Na2BeGeSe4 [I-4]; PBEsol; unit cell volume (Z = 2) 379.7 Å³; volume per atom 23.73 Å³
Rb2CrF6 [I4/mmm]; PBE; volume of the conventional unit cell 334.1 Å³; number of atoms in the cell 18